DFT-PBE gives Na3CuMn2S4 (I-42m) a conventional cell volume (Z = 2) of 454.4 Å³. r2SCAN+U gives MgMo$_2$O$_4$ (Ima2, #46) a volume of the conventional unit cell of 337.4 Å³ and a number of formula units Z of 4. r2SCAN+rVV10 predicts that Fe$_2$O$_3$·5H$_2$O (C2, #5) has a conventional cell volume (Z = 2) of 339.2 Å³. PET-MAD-S 1.6 (machine-learned potential) gives HfV2As (Cmcm) a unit cell volume of 252.2 Å³ and a number of formula units Z of 4. DFT-PBEsol gives In$_3$GaAs$_4$ (Amm2, #38) a cell volume V of 452.5 Å³ and a number of formula units Z of 2. r2SCANh predicts that InGa$_7$O$_{12}$ (P$\bar{1}$, #2) has a unit cell volume (40 atoms) of 433.2 Å³ and a volume per atom of 10.83 Å³. DFT-HSE06 gives ScGa2AlN4 (I-4) a unit cell volume of 189.6 Å³ and a number of atoms in the cell of 16. DFT-r2SCAN gives 8H-ZnS (P6$_3$mc, #186) a unit cell volume (Z = 8) of 312.8 Å³. DFT-r2SCAN predicts that WPt$_2$Ge$_3$ (Pmc2$_1$, #26) has a unit cell volume of 191.3 Å³ and a number of atoms in the cell of 12. r2SCAN+rVV10 gives FrSn$_5$Cl$_{11}$ (C2/m, #12) a unit cell volume of 1015 Å³ and a number of atoms in the cell of 34. DFT-PBEsol predicts that NaCl-type SrS has a unit cell volume (8 atoms) of 213.5 Å³. DFT-HSE06 gives NbAlW10 (P-1) a cell volume of 190.3 Å³ and a number of atoms in the cell of 12.